Simulation summary

When Al₂Ga₂N₂AsSb in No. 25 is calculated with HISS, the electronic density of states near the Fermi level (within about 0.4 eV) is 0.104 states/eV per atom and the highest zone-center phonon frequency of the computed cell is 826.1 cm-1. When Ba₄PdAu in No. 15 is calculated with r²SCAN, the electronic density of states near the Fermi level (within about 0.4 eV) is 0.787 states/eV per atom. When Mg₁₅Co in No. 187 is calculated with r²SCAN (remark: doubtful: the run may have ended in a false, metastable or unconverged electronic or spin state), the electronic density of states near the Fermi level (within about 0.4 eV) is 0.405 states/eV per atom, the spin polarization around the Fermi energy is -19.59 % and the highest spin magnetic moment among all atomic sites is 1.822 Bohr magnetons. When the V_W× defect (site 3 of 3) in W₃Mo in No. 139 (supercell of 32 atoms) is calculated with r²SCAN, the electronic density of states near the Fermi level (within about 0.4 eV) is 0.495 states/eV per atom. When the Hg_In defect in Ag₅In in No. 160 (1 of 4 replaced) is calculated with GGA-PBEsol (remark: doubtful), the electronic density of states near the Fermi level (within about 0.4 eV) is 0.270 states/eV per atom. When the Cl_F defect (2-fold site) in CaAg₅F₈ in No. 82 (1 of 16 replaced) is calculated with r²SCAN, the electronic density of states near the Fermi level (within about 0.4 eV) is 0.411 states/eV per atom. When PtSbTe in P213 is calculated with GGA-PBEsol, the electronic density of states near the Fermi level (within about 0.4 eV) is 0.464 states/eV per atom. When MoWVSe₆ in No. 8 is calculated with vdW-DF-C09, the electronic density of states near the Fermi level (within about 0.4 eV) is 0.332 states/eV per atom, the spin polarization around the Fermi energy is -10.64 % and the highest spin magnetic moment among all atomic sites is 0.556 Bohr magnetons. We ran GGA-PBEsol on MnCrB₄ in No. 191 (superlattice with 2/2 periodicity) and found that its electronic density of states near the Fermi level (within about 0.4 eV) is 0.562 states/eV per atom, its spin polarization around the Fermi energy is 28.93 %, its highest spin magnetic moment among all atomic sites is 1.729 Bohr magnetons, its magnetocrystalline anisotropy K per atom (K > 0 for an easy axis) is -0.017 meV/atom, its volumetric magnetocrystalline anisotropy Kmc (positive for easy axis, negative for easy plane) is -0.378 MJ/m³ and its orbital moment of the most magnetic element is -0.002 Bohr magnetons. We ran BEEF-vdW on Mg2VO4 in Fd-3m and found that its electronic density of states near the Fermi level (within about 0.4 eV) is 0.371 states/eV per atom, its spin polarization around the Fermi energy is 99.99 % and its highest spin magnetic moment among all atomic sites is 0.974 Bohr magnetons. We ran MS-B86bl on Y₄NiPd₃Si₂ in No. 8 and found that its electronic density of states near the Fermi level (within about 0.4 eV) is 0.629 states/eV per atom. When Ba₂CuSi₃ in No. 69 is calculated with GGA-PBEsol, the electronic density of states near the Fermi level (within about 0.4 eV) is 0.408 states/eV per atom. When S substituting for N (site 4 of 4) in Zr8N7 in C2/m (1 in 14) is calculated with DFT-LDA, the electronic density of states near the Fermi level (within about 0.4 eV) is 0.380 states/eV per atom. When GdGa₂ in No. 191 is calculated with GGA-PBEsol, the electronic density of states near the Fermi level (within about 0.4 eV) is 0.619 states/eV per atom, the spin polarization around the Fermi energy is -33.98 % and the highest spin magnetic moment among all atomic sites is 6.846 Bohr magnetons. When HfZrTi₂Ge₂ in No. 99 (superlattice with 1/1 periodicity) is calculated with r²SCAN, the electronic density of states near the Fermi level (within about 0.4 eV) is 0.749 states/eV per atom. When LuNi₃Cu₂ in No. 191 is calculated with LDA (VWN), the electronic density of states near the Fermi level (within about 0.4 eV) is 0.825 states/eV per atom. When the Mo_Ta× defect (site 1 of 2) in Ta₂WMoS₈ in No. 156 (supercell of 48 atoms) is calculated with rev-vdW-DF2, the electronic density of states near the Fermi level (within about 0.4 eV) is 0.308 states/eV per atom. We ran GGA-PBEsol on the Ni_Ga defect in MAX-phase Ta₂GaC (1 of 8 replaced) and found that its electronic density of states near the Fermi level (within about 0.4 eV) is 0.381 states/eV per atom. We ran GGA-PBEsol on the V_Al× defect in Ti₃Pd₄Al in No. 51 (supercell of 32 atoms) and found that its electronic density of states near the Fermi level (within about 0.4 eV) is 0.983 states/eV per atom, its spin polarization around the Fermi energy is 2.66 %, its net magnetic moment of the simulation cell (spin only) is 1.95 Bohr magnetons and its highest spin magnetic moment among all atomic sites is 0.374 Bohr magnetons. We ran r2SCAN+SOC on YRu2GeSi in Fmm2 and found that its electronic density of states near the Fermi level (within about 0.4 eV) is 0.467 states/eV per atom. We ran OFR2 on TaRuCoPt in Pmmm and found that its electronic density of states near the Fermi level (within about 0.4 eV) is 0.735 states/eV per atom. We ran HSE on YRhP in No. 109 and found that its electronic density of states near the Fermi level (within about 0.4 eV) is 0.362 states/eV per atom. We ran HSE on NaLi2O9 in Imm2 and found that its electronic density of states near the Fermi level (within about 0.4 eV) is 0.202 states/eV per atom. When the Cr_Ti× defect (site 3 of 4) in WTi₈CrC₁₀ in No. 12 (supercell of 40 atoms) is calculated with GGA-PBEsol, the electronic density of states near the Fermi level (within about 0.4 eV) is 0.346 states/eV per atom, the spin polarization around the Fermi energy is 14.94 %, the net magnetic moment of the simulation cell (spin only) is 3.119 Bohr magnetons and the highest spin magnetic moment among all atomic sites is 1.157 Bohr magnetons. We ran GGA-PBEsol on SrRuP₂O₈ in No. 12 and found that its electronic density of states near the Fermi level (within about 0.4 eV) is 0.237 states/eV per atom, its spin polarization around the Fermi energy is -70.88 % and its highest spin magnetic moment among all atomic sites is 1.149 Bohr magnetons. We ran r²SCAN on copper aluminate spinel (under uniaxial strain of -1% in the [001] direction) (remark: doubtful: the cells may differ in a second way, such as a distortion that only some of them made, so their differences needn't come from the stated change) and found that its electronic density of states near the Fermi level (within about 0.4 eV) is 0.257 states/eV per atom, its spin polarization around the Fermi energy is -90.82 %, its highest spin magnetic moment among all atomic sites is 0.704 Bohr magnetons, its strain energy Es is -8.605 meV/atom and its applied uniaxial stress (σ > 0 for tension) is 6.183 GPa. We ran mBEEF on HfTi₂N₃ in No. 11 and found that its electronic density of states near the Fermi level (within about 0.4 eV) is 0.379 states/eV per atom. We ran r²SCAN on the Si_Bi defect in NaCl-type lutetium bismuthide (with 25% silicon) and found that its electronic density of states near the Fermi level (within about 0.4 eV) is 0.309 states/eV per atom. We ran GGA-PBEsol on HfTiRu₆C in No. 216 and found that its electronic density of states near the Fermi level (within about 0.4 eV) is 1.012 states/eV per atom and its energy relative to the composition-weighted average of Hf₂Ru₆C and Ti₂Ru₆C in their Fm3̄m forms is 10.66 meV/atom. We ran GGA-PBEsol on the Ni_Au defect (6-fold site) in YAu₅ in No. 216 (with 5% nickel) and found that its electronic density of states near the Fermi level (within about 0.4 eV) is 0.477 states/eV per atom. When Ca₄LaYSe₆ in No. 12 is calculated with HSE, the electronic density of states near the Fermi level (within about 0.4 eV) is 0.213 states/eV per atom and the energy relative to the composition-weighted average of Ca₂LaSe₃ and Ca₂YSe₃ in their P3̄m1 forms is 4.002 meV/atom. When a (100)-oriented surface of Y₃GeC in No. 63 (film 3.7 angstroms in thickness) is calculated with GGA-PBEsol, the electronic density of states near the Fermi level (within about 0.4 eV) is 0.861 states/eV per atom.